At the HSE06 level, Ca2Au3P (space group R-3m) (on the lattice of Ca2Rh3P) shows a DOS near EF (about ±0.2 eV) of 0.272 states/eV per atom.
According to LDA, Pt3S3TeSe2 (space group Cm) has a DOS near EF (about ±0.2 eV) of 0.189 states/eV per atom.